Simulation summary

r2SCAN gives VSeCl (I41md) a net moment of 2.00 μB/formula unit.